Calculated properties

Ba6ZrSe2S6 [No. 225]; PBEsol; Ba6ZrS8–Ba6ZrSe8 mixing energy (Fm-3m endmembers as reference): 15.77 meV per atom; VRH Poisson's ratio: 0.261; v_L (polycrystal): 4.200 km s⁻¹; aggregate shear-wave velocity V_S: 2.388 km s⁻¹; Debye temperature from elastic wave velocities: 246.6 K